Calculated properties

We ran r2SCAN on the In 3d core level of In2Te5(I) [Cc] (reference: indium, in space group 139) and found that its binding energy from the valence band top is 444.28 eV, its binding energy shift is 0.38 eV, its initial state part of the shift is -0.16 eV and its screening part of the shift is 0.55 eV.
We ran r2SCAN on P 2p in GaP (gallium(III) phosphide) (reference: CoP, in space group 62) and found that its binding energy from the valence band top is 127.96 eV, its binding energy shift is -1.54 eV, its initial state part of the shift is -2.02 eV and its screening part of the shift is 0.48 eV.
When Mg 2p3/2 in Ca3MgO4 [#47] is calculated with HSE06, the binding energy from the valence band top is 47.80 eV.
We ran r2SCAN on Hf 4f in Hf2ZrN4 [#63] (reference: hafnium, in space group 194) and found that its binding energy from the valence band top is 14.34 eV, its binding energy shift is 0.14 eV, its initial state part of the shift is -1.05 eV and its screening part of the shift is 1.18 eV.